Computed values

orthorhombic ordered Si0.5Ge0.375Sn0.125 (space group Amm2, No. 38), under 1 GPa pressure by GAM -> volume 23.2 Å³ per atom
C8H16CoO12 (space group P-1) by HSE -> computed least direct gap 2.92 eV
hexagonal V6Ge2P (space group P-62m, No. 189) by r²SCAN -> resistivity times mean free path along worst axis 38.6 ×10⁻¹⁶ Ω m², spin polarisation of current 49 %
SrPt2O4 (space group I41/a) by r²SCAN -> wavelength (dip in reflectance) 540 nm, reflectance (dip in reflectance) 5 %
rhombohedral La6SbO12 (space group R-3, No. 148) by r²SCAN -> vibrational free energy (50 K) 49 meV/atom, vibrational free energy (100 K) 46 meV/atom, vibrational free energy (200 K) 34 meV/atom, vibrational free energy (298 K) 12 meV/atom, vibrational free energy (600 K) -94 meV/atom, vibrational free energy (1000 K) -293 meV/atom
orthorhombic barium monosilicide (space group Cmcm, No. 63) by r²SCAN with the coupling to phonons -> Sommerfeld coefficient γ in r2SCAN, with any correction for spin-orbit coupling 1.44 mJ/(mol K²)
GdBrCl (space group R3m) by r²SCAN+rVV10 -> energy of formation -2.19 eV per atom
CoHf2O5 (space group P63/mmc) by r²SCAN+U -> largest atomic moment 2.53 μB, magnetisation 0.00 T, lead of parallel spins over the best other order -46 meV per magnetic atom
monoclinic Ta5Ni (space group P2/m, No. 10) by EAM (force field) -> volume 16.9 Å³ per atom
tetragonal GdURu2 (space group P4/mmm, No. 123) by r²SCAN -> nearest neighbours (U–Ru) 2.80 Å, nearest neighbours (Gd–Ru) 3.12 Å
monoclinic ordered CaW0.5Mo0.5O3 (space group P21/c, No. 14) by r²SCAN+U -> Curie Weiss temperature -93 K
monoclinic Mo3Al2Si4 (space group C2, No. 5) by r²SCAN -> states at the Fermi level per eV per atom of its element (Mo 4d) 1.17, states at the Fermi level per eV per atom of its element (Al 3p) 0.13, states at the Fermi level per eV per atom of its element (Si 3p) 0.10
Sc4RuPd (space group P4/mmm) by r²SCAN -> density 5.43 g/cm³
orthorhombic Y3ZnN (space group Cmcm, No. 63) by r²SCAN -> resistivity times mean free path along worst axis 66.1 ×10⁻¹⁶ Ω m², spin polarisation of current 3 %
HfGa2/c-BN(001) by r²SCAN -> interface energy 3.35 J/m²
trigonal ScTiSnN (space group P-3m1, No. 164) by PBEsol+DMFT -> largest lasting moment of a d shell in the paramagnet 0.152 μB, largest instantaneous moment of a d shell 1.572 μB, mass enhancement of the quasiparticles 1.126
orthorhombic Na2Pd3S4 (space group Fddd, No. 70) by r²SCAN -> energy above hull 69 meV/atom, cohesive energy 3.62 eV/atom, density 4.40 g/cm³
tetragonal Sr2ScPd3Sb4 (space group P-4m2, No. 115) by r²SCAN -> resistivity times mean free path along worst axis 89.5 ×10⁻¹⁶ Ω m²
monoclinic La7LuNb24O72 (space group Cm, No. 8) by r²SCAN -> net moment 0.00 μB per atom
C11H6AgNO4 (space group P-1) by r²SCAN+rVV10 -> elastic constant (C24) 2.5 GPa, elastic constant (C25) 1.0 GPa, elastic constant (C26) 14.5 GPa, elastic constant (C34) 6.3 GPa, elastic constant (C35) -2.5 GPa, elastic constant (C36) 2.3 GPa
monoclinic Ba2TiSe4 (space group P21/m, No. 11), evaluated at temperature T = 300 K by r²SCAN+rVV10 -> cubic forces at classical thermal displacements percent of harmonic 18, four phonon percent of heat carrying phonons scattering 15, tunnelling percent of conductivity 15
orthorhombic magnesium heptaboride (space group Imma, No. 74), evaluated at temperature T = 600 K by r²SCAN -> cubic forces at classical thermal displacements percent of harmonic 17, four phonon percent of heat carrying phonons scattering 16, tunnelling percent of conductivity 19
hexagonal Hf3GaC2 (space group P63/mmc, No. 194) by r²SCAN -> nearest neighbours (Hf–C) 2.23 Å, nearest neighbours (Hf–Ga) 2.94 Å
orthorhombic C7H6NNaO3S2 (space group P212121, No. 19), (0 0 1) face, terminated by H over CH, from the bulk band edges by r²SCAN+rVV10 -> surface ionization energy 5.20 eV
Fm-3m Al(100) on Fm-3m NaI(100) by r²SCAN+rVV10 (remark: this method failed a lab check: work of separation) -> work of separation 0.256 J/m²
SbI5F6 (space group P-1) by r²SCAN+rVV10 -> electrons per atom (filled shells, F 2p) 5.6, band centre from the valence band top (filled shells, F 2p) -4.47 eV
triclinic ordered Hf0.5Ti2.5N2 (space group P-1, No. 2), S-for-N substitution (S_N) (next to 1 Hf and 5 Ti), 1 of 12 replaced by GGA-PBEsol -> density of states within about 0.4 eV of the Fermi level 0.597 states/eV per atom
monoclinic FrEuPS4 (space group P21/m, No. 11) by r²SCAN+rVV10 shifted to the HSE06 gap -> refractive index at long wavelengths 2.10, electronic permittivity 4.40, refractive index at 589 nm 2.23, birefringence at long wavelengths 0.067, birefringence at 589 nm 0.132, onset of direct absorption at 1 per μm 2.32 eV
trigonal ordered Mg0.5Cd0.25Zn0.25S (space group P3m1, No. 156), P3m1 chemical order, 20% hetero-pairs by SCAN+rVV10 -> computed band gap 2.37 eV
hexagonal Y3AgIn5 (space group P-62m, No. 189) by r²SCAN -> bulk modulus 68 GPa
CaNi2RuGa4 (space group R-3m) by r²SCAN -> interband ε2 (0.5 eV) 26, interband ε2 (0.75 eV) 33, interband ε2 (1 eV) 16, interband ε2 (1.25 eV) 18, interband ε2 (1.5 eV) 27, interband ε2 (2 eV) 17
monoclinic K2TiHF7 (space group P21/m, No. 11), holes by r²SCAN+SOC (remark: The holes are so heavy that they may hop rather than move in bands, which the calculation assumes) -> highest power factor over relaxation time (300 K) 7.8 ×10¹⁰ W/(m K² s), highest power factor over relaxation time (600 K) 5.8 ×10¹⁰ W/(m K² s), highest power factor over relaxation time (900 K) 4.5 ×10¹⁰ W/(m K² s)